First-principles data

ordered Ta$_{0.5}$Nb$_{0.5}$N (P$\bar{6}$m2, no. 187) by vdW-DF-C09 => cell volume V (4 atoms) 42.17 Å³, volume per atom 10.54 Å³